First-principles data

Crystal & Symmetry & System & Theory & Remark & Result \\
\hline
rhombohedral ZnMnF$_6$ & R-3, #148 & - & r2SCAN+U & - & elastic constant (C15) -7.5 GPa \\
orthorhombic Mg$_2$NiO$_4$(110) & Imma, #74 & terminated by a half-occupied layer of Mg, with MgNiO$_4$ beneath, from the bulk band edges & r2SCAN+U & - & surface electron affinity 4.81 eV \\
rhombohedral CoCr(BO$_3$)$_2$ & R-3, #148 & - & r2SCAN+U & - & field gradient Vzz (Co) -1.24 ×10²¹ V/m²; field gradient's asymmetry (Co) 0.77; quadrupole coupling size (Co) 12.5 MHz; highest NQR line (Co) 2.52 MHz; field gradient Vzz (Cr) -1.37 ×10²¹ V/m²; field gradient's asymmetry (Cr) 0.08 \\
monoclinic BiZnO$_2$F & P2$_1$/m, #11 & - & r2SCAN+rVV10 & - & field gradient Vzz (Bi) -61.0 ×10²¹ V/m²; field gradient's asymmetry (Bi) 0.07; quadrupole coupling size (Bi) 622 MHz; highest NQR line (Bi) 104 MHz; field gradient Vzz (Zn) 3.42 ×10²¹ V/m²; field gradient's asymmetry (Zn) 0.27 \\
Sr3SbN & P63/mmc & - & r2SCAN with spin–orbit coupling & - & undoped Seebeck coefficient with scattering by density of states (600 K) 809 μV/K; undoped Seebeck coefficient with scattering by density of states (900 K) 523 μV/K \\
Rb2LuScS4 & P-3m1 & at 600 K & r2SCAN+rVV10 & - & frequency below which heat is carried in 100 nm grains (50%) 71 cm-1; frequency below which heat is carried in 100 nm grains (90%) 186 cm-1 \\
monoclinic TiTa$_2$Se$_4$ & C2/m, #12 & - & r²SCAN & metallic, and in good metals electrons carry most of the heat & bulk over shear modulus 1.71; longitudinal sound speed 4.37 km/s; transverse sound speed 2.50 km/s; mean sound speed 2.78 km/s; Debye temperature 305 K; minimum lattice thermal conductivity 0.71 W/(m K) \\
Ni$_3$S$_2$(21-31) [R32] on an InBi(102) [P4/nmm] substrate & - & - & r2SCAN+rVV10 & - & work of separation 0.65 J/m²; shortest distance across 2.55 Å; contact potential 1.10 eV \\